Within DFT (r2SCAN), YScS₃ (R3c, #161) is found to have a heat of formation of -2.27 eV/atom.